First-principles data

| Crystal | Symmetry | Method | Real part of the dielectric function at 633 nm | ε2 at 633 nm |
|---|---|---|---|---|
| LaRhPdAu | Pmmm | r2SCAN | 15 | 24 |